DFT results

Crystal	Symmetry	Functional	Result
AgCuSnTe4Zn	I-4	DFT-HSE06	thermal-conductivity-weighted median phonon mean free path at room temperature from HSE06 BTE calculations 116.6 nm; four-phonon scattering fraction for heat-carrying phonons at room temperature (BTE, HSE06) 18.8 %
GeO6V2	P-1	DFT-HSE06	thermal-conductivity-weighted median phonon mean free path at room temperature from HSE06 BTE calculations 33.0 nm; four-phonon scattering fraction for heat-carrying phonons at room temperature (BTE, HSE06) 5.1 %; κL enhancement of the isotopically pure crystal over natural abundance at room temperature in HSE06 0.7 %